{"compound": "monoclinic AsSI", "space_group": "P21/m", "method": "PBEsol+D3", "lowest zone-center optical phonon frequency (negative if imaginary) [cm-1]": 72.76}
{"compound": "tetragonal SnNi8", "space_group": "I4/mmm", "system": "+1.5% (001) biaxial strain", "method": "SevenNet-l3i5 (machine-learned potential)", "lowest zone-center optical phonon frequency (negative if imaginary) [cm-1]": 111.7}
{"compound": "monoclinic AlGa2B3N2P4", "space_group": "Cm", "system": "+1.5% (001) biaxial strain", "method": "r²SCAN", "lowest zone-center optical phonon frequency (negative if imaginary) [cm-1]": 104.9}
{"compound": "monoclinic ScLaGe2O7", "space_group": "C2", "method": "SevenNet-0+D3(BJ) (machine-learned potential)", "lowest zone-center optical phonon frequency (negative if imaginary) [cm-1]": 76.07}